Simulation summary

Br8CuKMn2 [P-3]; r2SCAN+U+rVV10; formation energy relative to the convex hull: 100 meV atom⁻¹; DOS at the Fermi level: 0.15 per eV per atom; γ_bare: 4.2 mJ/(mol K²); ρ_calc: 4.15 g cm⁻³
Ag2GdMg [Fm-3m]; r2SCAN; formation energy relative to the convex hull: 3 meV atom⁻¹; cohesive energy: 3.12 eV/atom; DOS at the Fermi level: 0.71 per eV per atom; γ_bare: 6.64 mJ/(mol K²); ρ_calc: 7.66 g cm⁻³